Simulation summary

BiHoLi2S4 (P2/m) by r²SCAN -> effective mass of holes at 14° to the c-axis 0.22 m₀, mh at 14° to the (100) plane normal 0.83 m₀, effective mass of holes in the b direction 1.1 m₀
AlCsTe3 (P21/c) by r2SCAN+rVV10 -> mh at 2° to the (100) plane normal 0.73 m₀, effective mass of holes in the b direction 0.88 m₀, effective mass of holes at 2° to the c-axis 2.6 m₀
O2SnF5 (C2) by r2SCAN+rVV10 -> mh at 12° to the (100) plane normal 15 m₀, effective mass of holes at 12° to the c-axis 42 m₀
C14H11NO2 (P-1) by r2SCAN+rVV10 -> effective mass of holes at 18° to the c-axis 5.4 m₀, hole effective mass at 10° from the normal to the ac plane 9.2 m₀
AlBiS3 (P21/c) by r2SCAN+rVV10 -> mh at 7° to the (100) plane normal 0.81 m₀, effective mass of holes in the b direction 1.3 m₀, effective mass of holes at 7° to the c-axis 1.6 m₀
RbHB2P2O9 (P21/c) by r²SCAN -> hole effective mass at 2° from the a axis 9.8 m₀
CrGaLiO4 (C2/c) by r2SCAN+U -> m*h,∥c 1.5 m₀, effective hole mass mh along the reciprocal axis a* 4.6 m₀, effective mass of holes in the b direction 27 m₀
GaFeCaO4 (Cmcm) by r2SCAN+U -> hole eff. mass (a direction) 1.2 m₀, effective mass of holes in the b direction 9.9 m₀
Al4Y4O11 (Pm) by r²SCAN -> mh at 19° to the (100) plane normal 0.72 m₀, effective mass of holes at 19° to the c-axis 1.1 m₀, effective mass of holes in the b direction 3.3 m₀
V2OF5 (P1) by r2SCAN+U -> effective mass of holes in the b direction 3.0 m₀
Zn3ScGaO6 (R3m) by r²SCAN -> hole effective mass in the ab plane 1.5 m₀
(N2H6)Br2·2H2O (P21/c) by r2SCAN+rVV10 -> effective mass of holes in the b direction 6.2 m₀, effective mass of holes at 6° to the c-axis 11 m₀, mh at 6° to the (100) plane normal 18 m₀